DFT results

Crystal & Space group & Theory & Band gap energy Eg at T = 300 K (phonons calculated with r2SCAN) [eV] \\
\hline
Zn2CaP2 & P-3m1, No. 164 & HSE06's gap, shifted by Allen-Heine-Cardona theory (r²SCAN) and a learned potential's expansion (of a structure that only it relaxed) & 1.43 \\